First-principles data

[vdW-DF-C09] hexagonal H₂CdO₂: unit cell volume = 47.64 Å³, number of atoms in the cell = 5
[r2SCAN] Tl5SbO5 in Cmc21: cell volume V (Z = 8) = 1793 Å³, volume per atom = 20.37 Å³
[r2SCAN+rVV10] orthorhombic La₂Zn₅Sn in Cmcm: unit-cell volume (Z = 4) = 680.3 Å³
[r2SCAN+rVV10] α-germanium monotelluride: unit cell volume (hexagonal axes) = 163.4 Å³, number of atoms in the cell = 6
[MACE-MPA-0 (machine-learned potential)] monoclinic NaBe₂Zn₂P₃ in C2/m: volume of the conventional unit cell (Z = 2) = 268.6 Å³
[r2SCAN+rVV10] tetragonal ScInSe₃ in I4mm: unit-cell volume = 251.1 Å³, number of formula units Z = 2
[r2SCAN] triclinic Ba₄Si₃GeO₁₂ in P1: volume of the conventional unit cell = 326.6 Å³, number of formula units Z = 1
[r2SCAN] Ti2MoNbRu4 in Pmmm: conventional cell volume (8 atoms) = 118.1 Å³
[PET-MAD-S 1.6 (machine-learned potential)] NbW2MoB4 in Amm2: cell volume (16 atoms) = 169.3 Å³
[PBEsol] orthorhombic ZrCoCu₂ in Fmmm: unit cell volume = 211.4 Å³, number of atoms in the cell = 16, volume per atom = 13.21 Å³
[PET-OMat-S (machine-learned potential)] tetragonal Hf₂Ni₂Au in P4/mbm: cell volume = 161.3 Å³, number of formula units Z = 2
[PET-OMat-S (machine-learned potential)] tetragonal PbCd₄S₅ in I4/mmm: unit cell volume = 443.6 Å³, number of atoms in the cell = 20
[HSE06] wurtz-stannite Ag₂CdSiS₄: unit cell volume (Z = 2) = 360.2 Å³, volume per atom = 22.51 Å³
[SevenNet-l3i5+D3(BJ) (machine-learned potential)] trigonal titania in P3₂21: volume of the conventional unit cell = 152.4 Å³, number of formula units Z = 3, volume per atom = 16.93 Å³
[MACE-MPA-0 (machine-learned potential)] tetragonal SrAg₃Ga₄ in P4/mmm (remark: doubtful: it relaxed to a cell whose proportions differ from the given one's by over 8%): cell volume (Z = 1) = 175.5 Å³
[rev-vdW-DF2] rhombohedral NH₃F in R3̄m: cell volume V (hexagonal axes, 30 atoms) = 244.8 Å³
[r2SCAN+rVV10] rhombohedral K₃PaPu₃Se₈ in R3̄m: volume of the unit cell (hexagonal axes) = 1433 Å³, number of formula units Z = 3, volume per atom = 31.84 Å³
[PBE+U] monoclinic VBi₂CrO₆ in C2/c: conventional cell volume = 506.0 Å³, number of atoms in the cell = 40
[r2SCAN+D3] orthorhombic Bi₂Fe₄O₉ in Pbam (remark: D3 may have made this false): conventional cell volume (30 atoms) = 401.4 Å³, volume per atom = 13.38 Å³
[PET-OMAD-S (machine-learned potential)] rock-salt YBi in Fm-3m: unit-cell volume = 242.5 Å³, number of atoms in the cell = 8
[SevenNet-0 (machine-learned potential)] orthorhombic CsLi₂Bi in Pmmn: cell volume (Z = 2) = 267.8 Å³
[r2SCAN+D3(BJ)] TeSe2 in C2: conventional cell volume = 173.2 Å³, number of formula units Z = 2
[rev-vdW-DF2] trigonal TiSnS₄ in P3̄m1: unit cell volume = 126.1 Å³, number of formula units Z = 1
[r2SCAN] orthorhombic Cd₃ZnTe₄ in Amm2: unit-cell volume = 536.1 Å³, number of formula units Z = 2